1. SnPb3S4 (space group Cmmm): PBEsol volume of the unit cell (Z = 2) 403.2 Å³
2. C18H10Cl2O2Te2 (space group P21/c): HSE06+D3 conventional cell volume 861.8 Å³, number of atoms in the cell 68
3. Ca4PtAu3 (space group Pmm2): r2SCAN unit cell volume 196.7 Å³, number of formula units Z 1
4. MnAu2 (space group I4/mmm): r2SCAN unit cell volume 100.4 Å³, number of atoms in the cell 6
5. Cu2PbSnSe4 (space group I-4): PET-OMat-S+D3(BJ) (machine-learned potential) unit cell volume 422.5 Å³, number of formula units Z 2
6. Ca2ZnSn (space group Fm-3m): PBEsol unit-cell volume 409.5 Å³, number of atoms in the cell 16
7. Zn2STe (space group I-42d): HSE06 unit cell volume (16 atoms) 385.3 Å³, volume per atom 24.08 Å³
8. ZrCo6Ge4Si2 (space group P-6m2): AM05 unit cell volume (Z = 1) 160.7 Å³, volume per atom 12.36 Å³